DFT results

| Compound | Symmetry | Theory | Remark | Result |
|---|---|---|---|---|
| LiVS<sub>2</sub> | C2/m | DFT-PBEsol | - | volume of the unit cell 115.7 Å³; number of atoms in the cell 8 |
| CsLiSO<sub>3</sub>·2H<sub>2</sub>O | Cm | DFT-r2SCAN | - | volume of the unit cell (24 atoms) 304.3 Å³ |
| TlGaTe<sub>2</sub> | I4/mcm | r2SCAN+rVV10 | - | volume of the unit cell (16 atoms) 489.9 Å³ |
| fluorite-type RaF<sub>2</sub> | - | r2SCAN0 | - | volume of the unit cell 258.4 Å³; number of formula units Z 4 |
| La<sub>2</sub>YCd | P4/mmm | DFT-r2SCAN | doubtful: two programs disagree under PBEsol | volume of the unit cell 125.5 Å³; number of atoms in the cell 4 |
| C<sub>6</sub>H<sub>4</sub>N<sub>2</sub>O<sub>4</sub> | P2<sub>1</sub>/c | r2SCAN+rVV10 | - | volume of the unit cell 318.1 Å³; number of atoms in the cell 32 |
| TiSn<sub>3</sub>S<sub>4</sub>Te<sub>4</sub> | R3m | DFT (LDA) | - | volume of the unit cell (hexagonal axes, 36 atoms) 957.9 Å³ |
| SiGe | Pmma | Tersoff (force field) | - | volume of the unit cell 85.10 Å³; number of formula units Z 2; volume per atom 21.27 Å³ |
| P<sub>2</sub>O<sub>5</sub> | P2<sub>1</sub>/m | r2SCAN+rVV10 | - | volume of the unit cell (14 atoms) 162.0 Å³ |
| CaLa4Si3O13 | P63 | DFT-r2SCAN | - | volume of the unit cell (42 atoms) 576.2 Å³; volume per atom 13.72 Å³ |
| C16H48Si8 | P-1 | r2SCAN+rVV10 | - | volume of the unit cell 703.4 Å³; number of atoms in the cell 72 |
| MoNbSe<sub>4</sub> | P-6m2 | GFN1-xTB (tight binding) | - | volume of the unit cell 112.7 Å³; number of atoms in the cell 6 |